DFT-LDA run on Mo₂IrO₆ in P3̄m1, trigonal, 2.5 GPa (remark: not the ground state) finished: magnetization M = 0.40 μB per atom